With rVV10, we obtain for Ge₂H₄O₂SSe [Pc, monoclinic] a cell volume V of 295.2 Å³ and a number of formula units Z of 2. Calculations on SrHfO₃ [R3m, rhombohedral] with WC yield a unit-cell volume (hexagonal axes) of 206.8 Å³, a number of formula units Z of 3 and a volume per atom of 13.79 Å³.